DFT results

| Compound | Symmetry | Method | Width of the photon-energy range with hyperbolic dispersion [eV] | avg. Im ε_inter for λ from 800 to 2500 nm |
|---|---|---|---|---|
| FeNi4 | Immm | DFT-r2SCAN | 0.00 | 36 |